Formula  Space group  Method  Result
Rb3CaCr2Br9  P-3m1  r2SCAN+U+rVV10  minimum Cr–Br interatomic distance 2.62 Å; minimum Ca–Br interatomic distance 2.80 Å; minimum Rb–Br interatomic distance 3.76 Å
Li2PbThTe4  #10  r2SCAN+rVV10  minimum Li–Te interatomic distance 3.02 Å; minimum Th–Te interatomic distance 3.10 Å; minimum Pb–Te interatomic distance 3.20 Å
SrMg2Bi2  #164  r2SCAN+rVV10  minimum Mg–Bi interatomic distance 2.93 Å; minimum Sr–Bi interatomic distance 3.42 Å
Li2PuF6  #162  r2SCAN+U  minimum Li–F interatomic distance 2.00 Å; minimum Pu–F interatomic distance 2.18 Å
Ir3PdAl4  P4/mmm  r²SCAN  minimum Ir–Al interatomic distance 2.60 Å; minimum Pd–Al interatomic distance 2.60 Å
LaMnCrO6  P-31c  r2SCAN+U  minimum Cr–O interatomic distance 1.86 Å; minimum Mn–O interatomic distance 1.88 Å; minimum La–O interatomic distance 2.44 Å
CaLa2Ag6  #191  r²SCAN  distance between nearest silver atoms 2.74 Å; minimum Ca–Ag interatomic distance 3.31 Å; minimum La–Ag interatomic distance 3.33 Å
MgMnZn4  F-43m  r²SCAN  distance between nearest zinc atoms 2.51 Å; minimum Mg–Zn interatomic distance 2.96 Å; minimum Mn–Zn interatomic distance 2.96 Å
Li4Sn3V5O16  #1  r2SCAN+U  minimum Li–O interatomic distance 1.75 Å; minimum V–O interatomic distance 1.81 Å; minimum Sn–O interatomic distance 2.02 Å
S4I2O15  #1  r2SCAN+rVV10  minimum S–O interatomic distance 1.42 Å; minimum I–O interatomic distance 1.96 Å
La3MoO7  Cmcm  r2SCAN+U  minimum Mo–O interatomic distance 1.97 Å; minimum La–O interatomic distance 2.33 Å
K5Pb24  I-43m  r²SCAN  distance between nearest lead atoms 3.15 Å; minimum K–Pb interatomic distance 3.54 Å; distance between nearest potassium atoms 3.88 Å
K2SnAs2  #72  r2SCAN+rVV10  minimum Sn–As interatomic distance 2.63 Å; minimum K–As interatomic distance 3.34 Å
Na2Ni(CO3)(PO4)  #1  r2SCAN+U  minimum C–O interatomic distance 1.24 Å; minimum P–O interatomic distance 1.52 Å; minimum Ni–O interatomic distance 1.90 Å; minimum Na–O interatomic distance 2.25 Å
C16H8F2N2O2  #14  r2SCAN+rVV10  minimum H–N interatomic distance 1.02 Å; minimum C–H interatomic distance 1.08 Å; minimum C–O interatomic distance 1.24 Å; minimum C–F interatomic distance 1.36 Å; distance between nearest carbon atoms 1.37 Å
Sr(NO3)2  Pa-3  r²SCAN  minimum N–O interatomic distance 1.25 Å; minimum Sr–O interatomic distance 2.71 Å
AuZn4Ga  #74  r²SCAN  distance between nearest zinc atoms 2.57 Å; minimum Zn–Ga interatomic distance 2.60 Å; minimum Au–Zn interatomic distance 2.63 Å
Co6Ni3Ir  #11  r²SCAN  minimum Co–Ni interatomic distance 2.44 Å; distance between nearest nickel atoms 2.44 Å; distance between nearest cobalt atoms 2.46 Å; minimum Ni–Ir interatomic distance 2.52 Å
Sc4NBr3Cl2  C2/m  r²SCAN  minimum Sc–N interatomic distance 2.14 Å; minimum Sc–Cl interatomic distance 2.55 Å; minimum Sc–Br interatomic distance 2.71 Å
K3(CO3)2  #58  r²SCAN  minimum C–O interatomic distance 1.28 Å; minimum K–O interatomic distance 2.65 Å
Ni2Cu3Al  #65  r²SCAN  minimum Ni–Al interatomic distance 2.47 Å; minimum Ni–Cu interatomic distance 2.47 Å; distance between nearest copper atoms 2.50 Å
Au2AgIn  #59  r²SCAN  minimum Au–Ag interatomic distance 2.91 Å; minimum Au–In interatomic distance 2.91 Å
Pt2AgSn  Fm-3m  r²SCAN  minimum Pt–Ag interatomic distance 2.80 Å; minimum Pt–Sn interatomic distance 2.80 Å
Y3PtAg2  #164  r²SCAN  minimum Y–Ag interatomic distance 3.04 Å; minimum Y–Pt interatomic distance 3.05 Å